DFT results

* Br₆Cs₂IrTl [Fm3̄m]: r2SCAN meta-GGA cell volume (40 atoms) 1414 Å³
* GeSi₃ [Pmmn]: GFN1-xTB (tight binding) volume of the conventional unit cell (8 atoms) 180.8 Å³, volume per atom 22.60 Å³
* Sr2BeP2 [Cmc21]: DFT (PBEsol) unit-cell volume 476.9 Å³, number of formula units Z 4, volume per atom 23.85 Å³
* O₄SiSn [C222₁]: DFT (PBEsol) volume of the conventional unit cell (24 atoms) 389.9 Å³
* Bi₂Na₂O₂SSe [Cm]: DFT (PBEsol) (remark: doubtful: it relaxed to a cell whose proportions differ from the given one's by over 8%) volume of the unit cell 905.3 Å³, number of formula units Z 6
* Co3Zn2Al [I4/mmm]: PET-OMat-S (machine-learned potential) cell volume V (24 atoms) 283.2 Å³
* CoPt₇ [Fm3̄m]: HSE06 hybrid DFT (remark: doubtful) unit cell volume 477.6 Å³, number of formula units Z 4
* AlGaLi₂O₄ [Pc]: SevenNet-0 (machine-learned potential) cell volume V 173.2 Å³, number of formula units Z 2, volume per atom 10.83 Å³
* AlCuSSe [I2₁2₁2₁]: r2SCAN meta-GGA unit-cell volume (16 atoms) 318.6 Å³
* AgAuHgS₂ [C2/c]: r²SCAN+rVV10 unit-cell volume (20 atoms) 440.2 Å³
* CsZnFeTe3 [Ama2]: r²SCAN+rVV10 volume of the unit cell 812.4 Å³, number of formula units Z 4
* Ca₂Ge₂NiPt [P4̄m2]: r2SCAN meta-GGA unit cell volume (6 atoms) 120.8 Å³